DFT results

HSE06 with spin–orbit coupling gives hole carriers in PdBaO3 in P63mc, No. 186 a Seebeck coefficient at 900 K and a carrier concentration of 1e+18 cm⁻³ of 841 uV/K, a Seebeck coefficient at 900 K and a carrier concentration of 1e+19 cm⁻³ of 642 uV/K, a Seebeck coefficient at 900 K and a carrier concentration of 1e+20 cm⁻³ of 444 uV/K and a Seebeck coefficient at 900 K and a carrier concentration of 1e+21 cm⁻³ of 244 uV/K.

r2SCAN with spin–orbit coupling gives hole carriers in guanajuatite (Bi2Se3) (remark: The undoped crystal's own electrons and holes change the coefficient by 10 μV/K or more up to 10¹⁸ per cm³ at 600 K and up to 10¹⁹ at 900 K, and the second set's often at heavier doping and lower temperature too. Those values, of which some even have their sign reversed, hang on the gap, and on giving electrons and holes the same relaxation time. r2SCAN usually makes a gap too narrow. HSE06 gives these bands a gap of 0.99 eV) a Seebeck coefficient at 900 K and a carrier concentration of 1e+18 cm⁻³ of -70 uV/K, a Seebeck coefficient at 900 K and a carrier concentration of 1e+19 cm⁻³ of 429 uV/K, a Seebeck coefficient at 900 K and a carrier concentration of 1e+20 cm⁻³ of 340 uV/K and a Seebeck coefficient at 900 K and a carrier concentration of 1e+21 cm⁻³ of 156 uV/K.

r2SCAN with spin–orbit coupling predicts that holes in BaHf(AsO4)2 in C2/m has a Seebeck coefficient at 900 K and a carrier concentration of 1e+18 cm⁻³ of 833 uV/K, a Seebeck coefficient at 900 K and a carrier concentration of 1e+19 cm⁻³ of 635 uV/K, a Seebeck coefficient at 900 K and a carrier concentration of 1e+20 cm⁻³ of 437 uV/K and a Seebeck coefficient at 900 K and a carrier concentration of 1e+21 cm⁻³ of 240 uV/K.

r2SCAN with spin–orbit coupling predicts that hole carriers in BiAsSe3 in P21/m, No. 11 (remark: The undoped crystal's own electrons and holes change the coefficient by 10 μV/K or more up to 10¹⁹ per cm³ at 600 K and up to 10²⁰ at 900 K, and the second set's often at heavier doping and lower temperature too. Those values hang on the gap, and on giving electrons and holes the same relaxation time. r2SCAN usually makes a gap too narrow. HSE06 gives these bands a gap of 0.67 eV) has a Seebeck coefficient at 900 K and a carrier concentration of 1e+18 cm⁻³ of 31 uV/K, a Seebeck coefficient at 900 K and a carrier concentration of 1e+19 cm⁻³ of 168 uV/K, a Seebeck coefficient at 900 K and a carrier concentration of 1e+20 cm⁻³ of 287 uV/K and a Seebeck coefficient at 900 K and a carrier concentration of 1e+21 cm⁻³ of 125 uV/K.

r2SCAN with spin–orbit coupling gives hole carriers in C2H5LiS in P21/c, No. 14 a Seebeck coefficient at 900 K and a carrier concentration of 1e+18 cm⁻³ of 796 uV/K, a Seebeck coefficient at 900 K and a carrier concentration of 1e+19 cm⁻³ of 597 uV/K, a Seebeck coefficient at 900 K and a carrier concentration of 1e+20 cm⁻³ of 398 uV/K and a Seebeck coefficient at 900 K and a carrier concentration of 1e+21 cm⁻³ of 194 uV/K.

HSE06 with spin–orbit coupling predicts that hole carriers in Li4BH10N3 in I213, No. 199 (remark: The holes are so heavy that they may hop rather than move in bands, which the calculation assumes) has a Seebeck coefficient at 900 K and a carrier concentration of 1e+18 cm⁻³ of 850 uV/K, a Seebeck coefficient at 900 K and a carrier concentration of 1e+19 cm⁻³ of 652 uV/K, a Seebeck coefficient at 900 K and a carrier concentration of 1e+20 cm⁻³ of 453 uV/K and a Seebeck coefficient at 900 K and a carrier concentration of 1e+21 cm⁻³ of 256 uV/K.

HSE06 with spin–orbit coupling predicts that conduction electrons in (NH4)2SrFe(CN)6 in P21/c, No. 14 (remark: The electrons are so heavy that they may hop rather than move in bands, which the calculation assumes) has a Seebeck coefficient at 900 K and a carrier concentration of 1e+18 cm⁻³ of -786 uV/K, a Seebeck coefficient at 900 K and a carrier concentration of 1e+19 cm⁻³ of -588 uV/K, a Seebeck coefficient at 900 K and a carrier concentration of 1e+20 cm⁻³ of -389 uV/K and a Seebeck coefficient at 900 K and a carrier concentration of 1e+21 cm⁻³ of -191 uV/K.

r2SCAN with spin–orbit coupling predicts that conduction electrons in SnMgBi2O6 in R3, No. 146 has a Seebeck coefficient at 900 K and a carrier concentration of 1e+18 cm⁻³ of -719 uV/K, a Seebeck coefficient at 900 K and a carrier concentration of 1e+19 cm⁻³ of -521 uV/K, a Seebeck coefficient at 900 K and a carrier concentration of 1e+20 cm⁻³ of -324 uV/K and a Seebeck coefficient at 900 K and a carrier concentration of 1e+21 cm⁻³ of -139 uV/K.